orthorhombic HfAsI [Pmmn] was studied in r2SCAN+D4, where its volume of the unit cell equals 182.5 Å³ and its number of atoms in the cell equals 6.

hexagonal Fe5Mn3W4 [P-6m2] was studied in r2SCAN, where its volume of the conventional unit cell equals 152.8 Å³ and its number of formula units Z equals 1.

hexagonal WMo5H6 [P-62m] was studied in r2SCAN-L, where its cell volume V equals 105.6 Å³ and its number of atoms in the cell equals 12.

orthorhombic Ga3Al2BP6 [Pmm2] was studied in PBEsol, where its unit cell volume (Z = 1) equals 223.7 Å³.

Fe5SiB2 [I4/mcm] was studied in r2SCAN, where its cell volume V equals 315.8 Å³ and its number of formula units Z equals 4.

NpSe2Br2 [C2/m] was studied in r2SCAN+rVV10, where its volume of the unit cell equals 614.6 Å³ and its number of atoms in the cell equals 20.

Within MACE-MPA-0 (machine-learned potential), YAgSSe [R-3m] is found to have a cell volume (hexagonal axes, 24 atoms) of 569.6 Å³.

monoclinic IrRhCa2O6 [C2/m] was studied in r2SCAN, where its unit cell volume equals 224.2 Å³, its number of formula units Z equals 2 and its volume per atom equals 11.21 Å³.